At the r2SCAN+rVV10 level, AlTe2 (aluminum telluride) (C2/m) (remark: elastically unstable) shows a density of 5.12 g/cm³. At the r2SCAN+rVV10 level, ordered Mg0.125Cd0.875Te2 (P-4) shows a density of 5.94 g/cm³, an energy above competing phases of 77 meV/atom and a cohesive energy of 2.43 eV/atom. At the r2SCAN level, NiMnPt2Co4Cu4 (I4/mmm) shows a density of 11.21 g/cm³, a mean distance to the nearest neighbour of 2.555 Å, a lattice constant a of 3.673 Å, a lattice constant c of 21.82 Å, a mean distance from Ni to its 12 nearest neighbours of 2.571 Å and a mean distance from Mn to its 12 nearest neighbours of 2.571 Å. At the r2SCAN+rVV10 level, Zr7O11N2 (P1) shows a density of 6.00 g/cm³, an energy above competing phases of 33 meV/atom and a cohesive energy of 7.58 eV/atom. At the r2SCAN level, Mo3Al5 intermetallic (Cmmm) shows a density of 5.856 g/cm³, a mean distance to the nearest neighbour of 2.637 Å, a lattice constant a of 8.089 Å, a lattice constant b of 8.341 Å, a lattice constant c of 3.553 Å and a mean distance from the Mo site to its 12 nearest neighbours of 2.790 Å. According to r2SCAN, K2Pb3ThF12 (P-6) has a density of 6.80 g/cm³, an energy above competing phases of -4 meV/atom and a cohesive energy of 4.71 eV/atom. According to r2SCAN+rVV10, chromous chloride (Pnnm) has a density of 3.07 g/cm³, an energy above competing phases of -32 meV/atom and a cohesive energy of 3.57 eV/atom. As measured, it has a density of 2.88 g/cm³ (298 K) and a cohesive energy of 3.58 eV per atom (heats of formation). At the PBEsol level, ordered K0.5Na0.5CaBr3 (R3) shows a density of 3.186 g/cm³, a mean distance to the nearest neighbour of 2.900 Å, a lattice constant a of 7.558 Å, a lattice constant c of 19.65 Å and a mean distance from Ca to its 6 nearest neighbours of 2.875 Å. At the r2SCAN level, ZnY2GeO6 (Fddd) shows a density of 5.53 g/cm³, an energy above competing phases of 63 meV/atom and a cohesive energy of 5.87 eV/atom. At the LDA level, Ti3GaO (Cmcm) shows a density of 5.96 g/cm³, an energy above competing phases of -33 meV/atom and a states at Fermi level of 0.63 per eV per atom. According to r2SCAN+rVV10, Zr5Pb2Te (zirconium lead telluride) (Cmcm) has a density of 9.03 g/cm³, an energy above competing phases of 29 meV/atom, a cohesive energy of 5.32 eV/atom and a states at Fermi level of 0.54 per eV per atom. At the r2SCAN+rVV10 level, In0.4Ga0.32Zn0.28O1.36 glass (remark: a learned potential made the glass) shows a density of 6.15 g/cm³.